Computed values

At the BLYP level, AlB2-type WB$_{2}$ shows a unit cell volume of 27.59 Å³ and a number of atoms in the cell of 3.
At the DFT-PBE level, orthorhombic SiO$_{2}$ (Pna2$_{1}$) shows a unit cell volume (Z = 4) of 186.6 Å³ and a volume per atom of 15.55 Å³.
According to DFT-HSE06, orthorhombic YGa (Cmcm) has a unit cell volume of 192.8 Å³ and a number of formula units Z of 4.
According to HSEsol, tetragonal Cs$_{2}$Cd$_{5}$Te$_{6}$ (P$\bar{4}$m2) has a unit cell volume (Z = 1) of 492.2 Å³.
According to DFT-r2SCAN, PbB4S7 (Pmn21) has a unit cell volume of 392.2 Å³ and a number of atoms in the cell of 24.
At the DFT-r2SCAN level, tetragonal Ca$_{5}$AuZn$_{2}$ (I4/mcm) shows a unit cell volume (Z = 4) of 911.0 Å³.
At the MACE-MPA-0 (machine-learned potential) level, monoclinic Ni$_{4}$In$_{2}$SnSb (Pm) shows a unit cell volume (Z = 1) of 131.9 Å³ and a volume per atom of 16.49 Å³.
At the r²SCAN+rVV10 level, triclinic C$_{12}$H$_{20}$Cl$_{2}$CuN$_{4}$O$_{12}$ (P$\bar{1}$) shows a unit cell volume of 474.3 Å³ and a number of atoms in the cell of 51.
At the PET-OMat-S (machine-learned potential) level, rhombohedral W$_{6}$AgSe$_{8}$ (R$\bar{3}$) shows a unit cell volume (hexagonal axes) of 951.2 Å³, a number of formula units Z of 3 and a volume per atom of 21.14 Å³.
At the DFT (LDA) level, cubic YP (Fm$\bar{3}$m) shows a unit cell volume of 171.3 Å³, a number of atoms in the cell of 8 and a volume per atom of 21.42 Å³.
At the PET-MAD-S 1.6 (machine-learned potential) level, tetragonal SrAl$_{3}$Si (I4mm) shows a unit cell volume (10 atoms) of 209.7 Å³.
At the PET-MAD-S 1.6 (machine-learned potential) level, TiIn4N5 (I-4m2) shows a unit cell volume of 297.6 Å³ and a number of formula units Z of 2.
At the DFT-PBE level, Pt shows a unit cell volume (4 atoms) of 62.75 Å³.
According to WC, RuPtO4 (Cmmm) has a unit cell volume (Z = 2) of 127.5 Å³ and a volume per atom of 10.62 Å³.
At the DFT-r2SCAN level, triclinic Li$_{5}$Ni$_{2}$Co$_{3}$O$_{10}$ (P$\bar{1}$) shows a unit cell volume (20 atoms) of 162.0 Å³ and a volume per atom of 8.100 Å³.
According to DFT-HSE06, tetragonal CdZnSe$_{2}$ (I$\bar{4}$2d) has a unit cell volume of 413.9 Å³, a number of atoms in the cell of 16 and a volume per atom of 25.87 Å³.
At the PET-OMAD-S (machine-learned potential) level, hexagonal Pd$_{4}$ZrSi (P$\bar{6}$) shows a unit cell volume of 273.4 Å³ and a number of atoms in the cell of 18.
At the r²SCAN+U level, triclinic CoNbF$_{6}$ (P$\bar{1}$) shows a unit cell volume (Z = 1) of 110.6 Å³.
According to r²SCAN+U, rhombohedral CaCrF$_{6}$ (R$\bar{3}$) has a unit cell volume (hexagonal axes) of 342.7 Å³ and a number of atoms in the cell of 24.
According to r²SCAN+rVV10, Bi2In2Se5 (P-3m1) has a unit cell volume of 244.3 Å³ and a number of formula units Z of 1.
At the DFT-PBEsol level, cubic MnFeGa$_{2}$ (Fm$\bar{3}$m) shows a unit cell volume of 193.0 Å³ and a number of atoms in the cell of 16.
According to DFT-r2SCAN, Sr2Ca2IrO6 (C2) has a unit cell volume (Z = 4) of 606.8 Å³.
At the RPBE+U level, TiSiO4 (Cmmm) shows a unit cell volume (12 atoms) of 115.3 Å³.
At the MACE-MPA-0 (machine-learned potential) level, cubic Cr$_{3}$Ge (Pm$\bar{3}$m) shows a unit cell volume of 49.30 Å³ and a number of atoms in the cell of 4.
According to DFT-PBEsol, monoclinic Rb$_{2}$SrSn$_{2}$Se$_{4}$ (C2/m) has a unit cell volume (18 atoms) of 578.4 Å³.
At the DFT-PBEsol level, rhombohedral TlPd$_{2}$Se$_{3}$ (R$\bar{3}$m) shows a unit cell volume (hexagonal axes, Z = 6) of 828.7 Å³ and a volume per atom of 23.02 Å³.
At the r²SCAN+U level, Sr2CoScO6 (C2/m) shows a unit cell volume of 476.4 Å³ and a number of formula units Z of 4.
At the r²SCAN+rVV10 level, monoclinic Be$_{3}$HCl$_{5}$ (Cc) shows a unit cell volume (Z = 4) of 721.1 Å³.
According to DFT-r2SCAN, CsTaTe₃ (P6₃mc) has a unit cell volume of 373.9 Å³ and a number of formula units Z of 2.
At the DFT-r2SCAN level, tetragonal Mg$_{2}$Nb (P4/nmm) shows a unit cell volume of 125.7 Å³ and a number of atoms in the cell of 6.
At the DFT-PBEsol level, tetragonal BaMgPb (P4/nmm) shows a unit cell volume (Z = 2) of 198.2 Å³.
At the DFT-r2SCAN level, tetragonal Ca$_{2}$RuO$_{4}$ (I4/mmm) shows a unit cell volume (14 atoms) of 176.1 Å³ and a volume per atom of 12.58 Å³.